Computed values

We ran r2SCAN+D4 on Li3Cu(C6H4O3N)4·4H2O [P1, #1] and found that its calculated energy band gap is 1.06 eV.
We ran GGA-PBEsol on VRh [Cmmm] and found that its calculated energy band gap is 0.00 eV.
We ran HSE06 on the Mg-In-Sn compound Mg4In4Sn5 [I4/m, #87] and found that its calculated energy band gap is 0.00 eV.
We ran vdW-DF-cx on a sheet of SiSTe [P2_1/c, #14] (2-layer slab) and found that its calculated energy band gap is 2.11 eV.